Computed values

formula, space group, system, functional, result, measured
tetragonal Mg9Sc2O9N2, "I4/mmm, No. 139", -, G₀W₀@r2SCAN, "min. Eg^dir (G0W0, r2SCAN start) 2.59 eV; offset of the smallest direct gap above the band gap in G0W0 starting from r2SCAN 0.00 eV", -
monoclinic BiSiB3O8, "P21/c, No. 14", -, DFT (LDA), average volume per atom 9.6 Å^3/atom, -
tetragonal Y2Sc3S2, "I4/mmm, No. 139", -, DFT-r2SCAN, average volume per atom 23.5 Å^3/atom, -
CaCuS2, P4/mmm, -, DFT-r2SCAN, mean Fermi speed 7.295 10⁵ m/s, -
cubic NbW, "Pm-3m, No. 221", 1/1 SL, DFT-r2SCAN, electronic DOS in a window of about ±0.4 eV centered on the Fermi energy 0.632 states/eV per atom; directionally averaged bare plasma frequency 8.208 eV; orientation-averaged ρλ product 6.936 10⁻¹⁶ Ω m², -
CsPdMoF6, Imma, -, DFT-r2SCAN, ρ_calc 4.64 g/cm3; energy relative to the most stable decomposition products 242 meV/atom; cohesive energy Ec 4.09 eV per atom, -
monoclinic KMo2F7, "P2/m, No. 10", -, DFT-r2SCAN, net spin moment 0.00 μB/atom, -
KInTe2, I4/mcm, on the lattice of TlInTe2, DFT-PBEsol, me* 0.23 m_e, -
trigonal AlBNP, "P3m1, No. 156", at a pressure of 2 GPa, DFT-PBEsol, "lowest optical phonon frequency at Γ (imaginary shown as negative) 176.1 1/cm; lattice thermal conductivity at 300 K, averaged over x, y and z 203.6 W/m-K; basal-plane (⊥ c) lattice thermal conductivity at T = 300 K 242.3 W/m-K; c-axis lattice thermal conductivity at 300 K 126.3 W/m-K; Tr(κL)/3 at 300 K with zero isotopic mass variance 208.3 W/m-K", -
tetragonal Au2Be, "I4/mmm, No. 139", -, DFT-r2SCAN, enthalpy of formation -0.12 eV per atom, -
In2S3, I41md, -, DFT-r2SCAN, r2SCAN electronic dielectric constant 4.27, In2S3 (I41/amd): electronic permittivity 6.5
orthorhombic Na2CuHgF7, "Imma, No. 74", -, DFT-r2SCAN, largest atom-resolved magnetic moment 1.17 μB; magnetisation μ0M 0.00 T; energy of the lowest non-ferromagnetic order relative to the ferromagnetic state -120 meV per magnetic atom, -
ScHO, R-3m, -, DFT-r2SCAN, clamped-ion dielectric permittivity ε(∞) 5.38; wavenumber of the softest optical phonon 176 1/cm; highest phonon frequency at Γ with the non-analytical term correction 1338 1/cm; largest principal refractive index 2.35; maximum principal-axis Born charge Z* for Sc 4.04 e, -
Ca3Sc4Al5, P4/mmm, -, DFT-PBEsol, average volume per atom 22.8 Å^3/atom, -
cubic ZrMnIr2, "Fm-3m, No. 225", "double counting: fixed, kelvin: 600", "PBEsol+DMFT at 600 K with a fixed double counting, paramagnetic", energy gap from paramagnetic DMFT 0.0 eV; maximum persistent local magnetic moment along one axis in the paramagnetic state (DMFT) 4.0 μB; maximum instantaneous local moment along a single axis (DMFT) 4.13 μB, -
orthorhombic Ca2SiO4, "Fddd, No. 70", -, "PBEsol, at the ground state's structure", estimated energy separation from the Ce³⁺ 5d state to the conduction band minimum 0.50 eV, -